Calculated properties

compound, symmetry, method, result, lab value
KBa5BiZn3Ge5O19(O2), P2_1, DFT-r2SCAN, modulus of rigidity (G) 28 GPa; Young's modulus 73 GPa, -
CdInSbTe, R3m, DFT-r2SCAN, modulus of rigidity (G) 18 GPa; Young's modulus 48 GPa, -
ZrNb2As, Cmcm, DFT-r2SCAN, modulus of rigidity (G) 85.3 GPa; Young's modulus 218 GPa; Poisson's ratio (μ) 0.28; density 7.84 g/cm3; modulus of hydrostatic compression 162 GPa; universal elastic anisotropy index 0.06, -
Hf3TaZn2, P4/mmm, DFT-r2SCAN, modulus of rigidity (G) 44.3 GPa; Young's modulus 119 GPa; Poisson's ratio (μ) 0.35; density 12.6 g/cm3; modulus of hydrostatic compression 130 GPa; universal elastic anisotropy index 4.4, -
ordered Mg0.75Zn0.25O, Pmmm, DFT-r2SCAN, modulus of rigidity (G) 116 GPa; Young's modulus 284 GPa; Poisson's ratio (μ) 0.23; density 4.47 g/cm3; modulus of hydrostatic compression 173 GPa; universal elastic anisotropy index 0.26, -
TiSn2V2S6, C2/m, DFT-r2SCAN, modulus of rigidity (G) 30.0 GPa; Young's modulus 76.3 GPa; Poisson's ratio (μ) 0.27; density 4.15 g/cm3; modulus of hydrostatic compression 55.4 GPa; universal elastic anisotropy index 0.77, -
SrPdF4, I4/mcm, DFT-r2SCAN, modulus of rigidity (G) 24.1 GPa; Young's modulus 65.1 GPa; Poisson's ratio (μ) 0.35; density 4.95 g/cm3; modulus of hydrostatic compression 72.8 GPa; universal elastic anisotropy index 0.60, "density = 4.97 g/cm³ (KBrF4 type, pycnometry)"
Sc4Co3NiIn2, Amm2, DFT-r2SCAN, modulus of rigidity (G) 48 GPa; Young's modulus 122 GPa, -
FeCoAs, P-62m, DFT-r2SCAN, modulus of rigidity (G) 74.1 GPa; Young's modulus 193 GPa; Poisson's ratio (μ) 0.30; density 8.43 g/cm3; modulus of hydrostatic compression 161 GPa; universal elastic anisotropy index 0.00, -
Ag4Mn3O8, R-3m, r2SCAN+U, modulus of rigidity (G) 44 GPa; Young's modulus 119 GPa, -
Sr8Rh2Pd, P-1, DFT-r2SCAN, modulus of rigidity (G) 9.4 GPa; Young's modulus 24.2 GPa; Poisson's ratio (μ) 0.28; density 3.80 g/cm3; modulus of hydrostatic compression 17.5 GPa; universal elastic anisotropy index 0.56, -
Fe3NiN, Pm-3m, DFT-r2SCAN, modulus of rigidity (G) 58 GPa; Young's modulus 158 GPa, -
Ag2Au2Ga3, C2/m, DFT-r2SCAN, modulus of rigidity (G) 20.9 GPa; Young's modulus 57.8 GPa; Poisson's ratio (μ) 0.39; density 10.6 g/cm3; modulus of hydrostatic compression 77.9 GPa; universal elastic anisotropy index 1.7, -
TiTa6Ru2, C2/m, DFT-r2SCAN, modulus of rigidity (G) 89.6 GPa; Young's modulus 237 GPa; Poisson's ratio (μ) 0.32; density 14.7 g/cm3; modulus of hydrostatic compression 220 GPa; universal elastic anisotropy index 0.02, -
C6H18ClN3O7S, P31c, r2SCAN+rVV10, modulus of rigidity (G) 14.4 GPa; Young's modulus 37.4 GPa; Poisson's ratio (μ) 0.30; density 1.84 g/cm3; modulus of hydrostatic compression 31.1 GPa; universal elastic anisotropy index 0.41, -
Sc2Ir3Zn, P-3m1, DFT-r2SCAN, modulus of rigidity (G) 78.7 GPa; Young's modulus 207 GPa; Poisson's ratio (μ) 0.32; density 13.1 g/cm3; modulus of hydrostatic compression 190 GPa; universal elastic anisotropy index 0.26, -
Ba6Hf4ReTcO18, P2/m, DFT-r2SCAN, modulus of rigidity (G) 108 GPa; Young's modulus 269 GPa, -
Ca3GaN3, P2_1/c, DFT-r2SCAN, modulus of rigidity (G) 42 GPa; Young's modulus 109 GPa, -
Mg8PdGa2, C2/m, DFT-r2SCAN, modulus of rigidity (G) 27.2 GPa; Young's modulus 69.4 GPa; Poisson's ratio (μ) 0.27; density 3.37 g/cm3; modulus of hydrostatic compression 51.0 GPa; universal elastic anisotropy index 0.88, -
Rh2ZnSn2, P4/mbm, DFT-r2SCAN, modulus of rigidity (G) 42.5 GPa; Young's modulus 116 GPa; Poisson's ratio (μ) 0.37; density 9.70 g/cm3; modulus of hydrostatic compression 144 GPa; universal elastic anisotropy index 1.4, -
Hf2Ni3CuGa2, P3m1, DFT-r2SCAN, modulus of rigidity (G) 84.6 GPa; Young's modulus 217 GPa; Poisson's ratio (μ) 0.28; density 10.7 g/cm3; modulus of hydrostatic compression 166 GPa; universal elastic anisotropy index 0.05, -
Ti5Pd6Al, Immm, DFT-r2SCAN, modulus of rigidity (G) 44.0 GPa; Young's modulus 121 GPa; Poisson's ratio (μ) 0.38; density 8.18 g/cm3; modulus of hydrostatic compression 163 GPa; universal elastic anisotropy index 2.4, -
La2W2N5, P4/mmm, DFT-r2SCAN, modulus of rigidity (G) 115 GPa; Young's modulus 292 GPa; Poisson's ratio (μ) 0.27; density 9.71 g/cm3; modulus of hydrostatic compression 202 GPa; universal elastic anisotropy index 0.66, -
ZnGa2ON2, P3m1, r2SCAN+rVV10, modulus of rigidity (G) 80 GPa; Young's modulus 210 GPa, -